| formula | symmetry | functional | remark | result |
|---|---|---|---|---|
| NiVO₃ | P-1 | r2SCAN+U | - | density 5.33 g/cm³; formation energy ΔEcp relative to the most competing phases 12 meV atom⁻¹ |
| Ni8In3GaN2 | P21/m | r2SCAN meta-GGA | - | density 8.92 g/cm³; formation energy ΔEcp relative to the most competing phases 96 meV atom⁻¹; cohesive energy 4.17 eV/atom; D(EF) 0.34 per eV per atom |
| ordered NaI₁.₅Br₀.₅ | C2/m | DFT (PBEsol) | - | density 3.627 g/cm³; average nearest-neighbour interatomic distance 2.950 angstrom; a-axis length 8.373 angstrom; b 4.628 angstrom; c 12.61 angstrom; average Na-site bond length (6 nearest neighbors) 3.204 angstrom |
| Y₆N₇ | P4/mmm | r2SCAN meta-GGA | - | density 5.66 g/cm³; formation energy ΔEcp relative to the most competing phases 138 meV atom⁻¹; cohesive energy 6.15 eV/atom; D(EF) 0.18 per eV per atom |
| CuCoGaO₄ | Imma | r2SCAN+U | - | density 5.94 g/cm³ |
| Pd₃InSi₄ | P2₁/m | r2SCAN meta-GGA | - | density 6.32 g/cm³; formation energy ΔEcp relative to the most competing phases 142 meV atom⁻¹; cohesive energy 4.45 eV/atom; D(EF) 0.33 per eV per atom |
| SnAsSe | C2/m | r2SCAN+rVV10 | - | density 5.38 g/cm³; formation energy ΔEcp relative to the most competing phases 109 meV atom⁻¹; cohesive energy 3.29 eV/atom |
| PdCuAuZn | F-43m | r2SCAN meta-GGA | elastically unstable | density 12.6 g/cm³ |
| ZnGa₄ON₄ | R3m | r2SCAN meta-GGA | - | density 6.03 g/cm³; formation energy ΔEcp relative to the most competing phases 13 meV atom⁻¹; cohesive energy 4.32 eV/atom |
| melt-quenched amorphous Co-Y (24 at.% Y, balance Co) | - | r2SCAN meta-GGA | a learned potential made the glass | density 7.072 g/cm³; average atomic coordination 11.9; mean bond distance 2.763 angstrom; formation energy E_f 0.00934 eV/atom |
| NaCa2C6S2 | R3m | r2SCAN meta-GGA | - | density 2.20 g/cm³; formation energy ΔEcp relative to the most competing phases 76 meV atom⁻¹; cohesive energy 5.99 eV/atom; D(EF) 0.15 per eV per atom |
| BaMg2Si2O7 | C2/c | r2SCAN meta-GGA | - | density 3.72 g/cm³; formation energy ΔEcp relative to the most competing phases 3 meV atom⁻¹; cohesive energy 6.04 eV/atom |